Simulation summary

DFT-r2SCAN run on orthorhombic Cu2GeSSe2 [Cmc2_1] finished: formation enthalpy = -0.31 eV atom⁻¹
TPSS run on ScNbCN [P-6m2] (remark: doubtful: it includes the strain energy of another functional's geometry) finished: formation enthalpy = -1.18 eV atom⁻¹
DFT-r2SCAN run on monoclinic Li5Mg2Ag5 intermetallic [C2/m], (001) facet finished: specific surface energy = 0.73 J m-2
DFT-r2SCAN run on rhombohedral B3BiC3LuPdSc [R3] finished: calculated E_g = 0.00 eV
DFT-r2SCAN run on hexagonal magnesium nickel silicide (MgNi3Si2) [P6/mmm] finished: formation enthalpy = -0.47 eV atom⁻¹
DFT-r2SCAN run on cubic Ca6NOSn2 [Fm-3m] finished: G = 38.5 GPa, E = 94.9 GPa, Poisson coefficient = 0.23, density = 3.70 g/cc, incompressibility K = 59.3 GPa, universal anisotropy index A^U = 0.73
DFT-r2SCAN run on monoclinic Cu4Ni8Sc5Sn12Zr7 [Cm] finished: formation enthalpy = -0.68 eV atom⁻¹
DFT-r2SCAN run on tetragonal Sr2PdAl7 intermetallic [P-4m2] finished: formation enthalpy = -0.38 eV atom⁻¹